Computed values

Formula  Space group  System  Method  Remark  Result
BaLa2IrO6(O2)  P2/m  -  r2SCAN  -  Ir-site μ_spin magnitude (incl. SOC) 1.00 μB
InSbS  C2/m  Br_{S}  DD-RSH-CAM  further charges may be stable  charge-state transition level (+1/-1) referenced to the VBM 1.31 eV
Ba3GeO(010) covered by Pd4S(100)  -  -  r²SCAN+rVV10 with HSE06 band edges  this method failed a lab check: a barrier's change between two metals on one substrate  n-type SBH 0.68 eV; p-type SBH -0.10 eV
SrZnBi2  I4/mmm  (105) surface  r²SCAN+rVV10  -  work function 3.71 eV